Calculated properties

## beta-tritin tetranitride
DFT (PBEsol) results
unit cell volume: 231.8 Å³
number of atoms in the cell: 14
volume per atom: 16.56 Å³